First-principles data

[r²SCAN] tetragonal CdMnGe in No. 129: unit cell volume = 110.1 Å³, number of atoms in the cell = 6
[r²SCAN] Zr5B3 in R-3m: cell volume V (hexagonal axes) = 427.0 Å³, number of atoms in the cell = 24, volume per atom = 17.79 Å³